TiVO4 (space group #26), under biaxial strain of +0.75% in the (001) plane by SevenNet-0 (machine-learned potential) => energy relative to the unstrained structure 0.645 meV/atom, ⟨σ_∥⟩ (tension positive) 0.834 GPa
Sr2CoTaO6 (space group Fm-3m), interstitial H by r²SCAN with HSE06 band edges => emission bandwidth at room temperature for hole capture by a center of charge 0 0.60 eV
amorphous Ge0.41Se0.28S0.24Sb0.07 by r²SCAN+rVV10 (remark: a learned potential made the glass) => average Born effective charge of Ge 2.14 e, average Born effective charge of S -2.13 e, average Born effective charge of Sb 2.28 e, average Born effective charge of Se -1.82 e
KSrAsO4·8H2O (space group #109) by DFT (r2SCAN) => As c-axis RMS displacement at 298 K 0.101 angstrom, √⟨u_⊥c²⟩ of As at 298 K 0.093 angstrom, O c-axis RMS displacement at 298 K 0.152 angstrom, √⟨u_⊥c²⟩ of O at 298 K 0.133 angstrom
MgCN2 (space group #194), Mg-site Li by r²SCAN with HSE06 band edges (remark: further charges may be stable) => unpaired-spin count for q = 0 1, unpaired-spin count for q = -1 0.00
NiCo3GeSi3 (space group #146) by PET-OMat-S (machine-learned potential) => minimum optical phonon frequency ω_min at the Γ point (imaginary modes negative) 156.4 1/cm
palmierite-type Ba3(PO4)2, O-site S, Wyckoff 6c, x = 0, y = 0, z = 0.33, in the chemical potential limit that most favors the defect by r²SCAN with HSE06 band edges => E_f(q = +2, E_F = E_VBM) -1.90 eV, E_f(q = -1, E_F = E_VBM) 7.60 eV, E_f(q = -2, E_F = E_VBM) 13.16 eV
CaWF6 (space group #149), fixed SrWF6 cell by PET-MAD-S 1.6 (machine-learned potential) => minimum optical phonon frequency ω_min at the Γ point (imaginary modes negative) 84.05 1/cm